DFT results

When 10^20.4 cm⁻³ Al-doped 4H-SiC from growth at 2100 °C and anion share 0.8 is calculated with VASP (PBEsol with hybrid band edges), the decimal logarithm of the hole number density per cubic centimetre is 17.90, the log10 dopant solubility [cm^-3] is 20.21 and the supersaturation expressed as a chemical potential difference is 0.148 eV.

When GaSb grown at 400 °C (anion share 0.62) with Zn at a doping level of 10^18.16 cm⁻³ is calculated with HSE (33% exact exchange) defect energies in mass action, the decimal logarithm of the hole number density per cubic centimetre is 18.16, the log10 dopant solubility [cm^-3] is 20.28 and the supersaturation expressed as a chemical potential difference is -0.705 eV.

When GaAs–GaP mixed crystal with 10% GaP and Be impurities at a density of 10^18.3 cm⁻³ (growth conditions: 800 °C, anion share 0.4) is calculated with VASP (PBEsol with hybrid band edges), the decimal logarithm of the hole number density per cubic centimetre is 18.29, the log10 dopant solubility [cm^-3] is 19.84 and the supersaturation expressed as a chemical potential difference is -0.641 eV.

We ran VASP (PBEsol) on BAs, doped with 10^17 cm⁻³ Be, grown at 900 °C with anion share 1 and found that its decimal logarithm of the hole number density per cubic centimetre is 16.96, its acceptor transition level relative to the VBM is 0.0454 eV and its supersaturation expressed as a chemical potential difference is -0.938 eV.

We ran VASP (PBEsol with hybrid band edges) on AlAs–AlSb mixed crystal with 40% AlSb and Be impurities at a density of 10^19.65 cm⁻³ (growth conditions: 700 °C, anion share 0.5) and found that its decimal logarithm of the hole number density per cubic centimetre is 18.90, its acceptor transition level relative to the VBM is 0.0535 eV and its supersaturation expressed as a chemical potential difference is 0.262 eV.

When germanium (dopant: gallium, concentration: 10^20.5 atoms/cm³, growth temperature: 800 °C) is calculated with VASP (PBEsol with hybrid band edges), the decimal logarithm of the hole number density per cubic centimetre is 20.50.

We ran HSE06 defect energies in mass action on GaSe, doped with 10^17.4 cm⁻³ Cd, grown at 750 °C with anion share 1 and found that its decimal logarithm of the hole number density per cubic centimetre is 16.03, its compensating charge density (log10 of the value in cm⁻³) is 14.55, its log10 dopant solubility [cm^-3] is 16.74 and its supersaturation expressed as a chemical potential difference is 0.248 eV.

When SnS grown in a hydrogen ambient (10^−4 bar, 700 °C, anion share 1) with Na at a doping level of 10^19.95 cm⁻³ and given a post-growth anneal at 350 °C is calculated with HSE (33% exact exchange) defect energies in mass action (remark: hydrogen from H2 or its compound with the anion, whichever gives it the lower chemical potential), the decimal logarithm of the hole number density per cubic centimetre is 20.01 and the supersaturation expressed as a chemical potential difference is -0.112 eV.

We ran VASP (PBEsol with hybrid band edges) on GaP grown in a hydrogen ambient (10^−2 bar, 700 °C, anion share 0.7) with Be at a doping level of 10^17.7 cm⁻³ and given a post-growth anneal at 500 °C and found that its decimal logarithm of the hole number density per cubic centimetre is 17.63, its acceptor transition level relative to the VBM is 0.0392 eV and its supersaturation expressed as a chemical potential difference is -0.251 eV.

We ran our DFT code (r2SCAN) on GaAs incorporating 30% AlAs and 10^19.4 zinc atoms per cm³, grown at 850 °C with anion share 0.6 under a hydrogen pressure of 10^−1 bar and subsequently heat-treated at 400 °C and found that its decimal logarithm of the hole number density per cubic centimetre is 19.40, its compensating charge density (log10 of the value in cm⁻³) is 13.87, its log10 dopant solubility [cm^-3] is 20.51 and its supersaturation expressed as a chemical potential difference is -0.551 eV.

We ran our DFT code (r2SCAN) on SnS, doped with 10^19.2 cm⁻³ Tl, grown at 450 °C with anion share 0.5 and found that its decimal logarithm of the hole number density per cubic centimetre is 19.63 and its compensating charge density (log10 of the value in cm⁻³) is 14.27.

When SnO grown at 250 °C (anion share 1) with Li at a doping level of 10^19.7 cm⁻³ is calculated with VASP (PBEsol with hybrid band edges), the decimal logarithm of the hole number density per cubic centimetre is 19.61.

When CuI with 10% CuBr, doped with 10^15 cm⁻³ S, grown at 180 °C with anion share 1 is calculated with VASP (PBEsol with hybrid band edges), the decimal logarithm of the hole number density per cubic centimetre is 18.80, the acceptor transition level relative to the VBM is 0.354 eV, the compensating charge density (log10 of the value in cm⁻³) is 16.06, the log10 dopant solubility [cm^-3] is 17.51 and the supersaturation expressed as a chemical potential difference is -0.118 eV.

When ZnTe grown in a hydrogen ambient (10^−1 bar, 500 °C, anion share 0.51) with As at a doping level of 10^18.2 cm⁻³ and given a post-growth anneal at 250 °C is calculated with our DFT code (r2SCAN), the decimal logarithm of the hole number density per cubic centimetre is 18.05 and the supersaturation expressed as a chemical potential difference is -0.358 eV.

When SiGe:Ga (25% Ge, N_Ga = 10^20.02 cm⁻³, T_growth = 900 °C) is calculated with HSE (25% exact exchange in Si, 33% in Ge) defect energies with mass action, the decimal logarithm of the hole number density per cubic centimetre is 20.02, the log10 dopant solubility [cm^-3] is 19.91 and the supersaturation expressed as a chemical potential difference is 0.0530 eV.

When CuGaO2 doped to 10^19.65 cm⁻³ with magnesium and prepared at a growth temperature of 600 °C, a copper share of 1 and an anion share of 0.6 is calculated with our DFT code (r2SCAN), the decimal logarithm of the hole number density per cubic centimetre is 18.90, the acceptor transition level relative to the VBM is 0.452 eV and the supersaturation expressed as a chemical potential difference is -0.658 eV.

When boron-doped diamond (C) with [B] = 10^20.38 cm⁻³ grown at 1700 °C is calculated with HSE (25% exact exchange, 33% in cubic BN) defect energies in mass action, the decimal logarithm of the hole number density per cubic centimetre is 19.82 and the supersaturation expressed as a chemical potential difference is 0.520 eV.

When GaP grown in a hydrogen ambient (10^−1 bar, 720 °C, anion share 0.5) with Mg at a doping level of 10^18.4 cm⁻³ and given a post-growth anneal at 550 °C is calculated with VASP (PBEsol with hybrid band edges), the decimal logarithm of the hole number density per cubic centimetre is 17.73, the acceptor transition level relative to the VBM is 0.0392 eV and the supersaturation expressed as a chemical potential difference is 0.302 eV.

When SnSe grown at 350 °C (anion share 1) with Na at a doping level of 10^18.68 cm⁻³ is calculated with VASP (PBEsol with hybrid band edges), the decimal logarithm of the hole number density per cubic centimetre is 18.71, the compensating charge density (log10 of the value in cm⁻³) is 12.13 and the supersaturation expressed as a chemical potential difference is -0.240 eV.

We ran our DFT code (r2SCAN) on CdTe grown at 1000 °C (anion share 0.98) with Li at a doping level of 10^20.7 cm⁻³ and found that its decimal logarithm of the hole number density per cubic centimetre is 20.26, its acceptor transition level relative to the VBM is 0.0498 eV, its log10 dopant solubility [cm^-3] is 21.39 and its supersaturation expressed as a chemical potential difference is -0.120 eV.

We ran our DFT code (r2SCAN) on InSe grown at 650 °C (anion share 1) with Mg at a doping level of 10^17.45 cm⁻³ and found that its decimal logarithm of the hole number density per cubic centimetre is 17.30, its acceptor transition level relative to the VBM is 0.0612 eV, its log10 dopant solubility [cm^-3] is 15.28 and its supersaturation expressed as a chemical potential difference is 0.408 eV.

When GaAs grown in a hydrogen ambient (10^−2 bar, 750 °C, anion share 0.2) with Zn at a doping level of 10^18.1 cm⁻³ and given a post-growth anneal at 500 °C is calculated with HSE (33% exact exchange) defect energies in mass action, the decimal logarithm of the hole number density per cubic centimetre is 18.03.

When aluminum-doped germanium with a dopant concentration of 10^19.95 cm⁻³, grown at 850 °C under a hydrogen partial pressure of 10^−1.5 bar and subsequently annealed at 650 °C is calculated with VASP (PBEsol with hybrid band edges), the decimal logarithm of the hole number density per cubic centimetre is 19.95, the acceptor transition level relative to the VBM is 0.00694 eV, the compensating charge density (log10 of the value in cm⁻³) is 13.11, the log10 dopant solubility [cm^-3] is 20.41 and the supersaturation expressed as a chemical potential difference is -0.277 eV.

We ran VASP (PBEsol with hybrid band edges) on a 4H-SiC crystal grown in hydrogen (10^−1 bar, 2000 °C, anion share 0.5) with Al incorporated at 10^19.8 cm⁻³ and then heat-treated at 1200 °C (remark: hydrogen from H2 or its compound with the anion, whichever gives it the lower chemical potential) and found that its decimal logarithm of the hole number density per cubic centimetre is 17.17, its compensating charge density (log10 of the value in cm⁻³) is 17.62 and its supersaturation expressed as a chemical potential difference is -0.157 eV.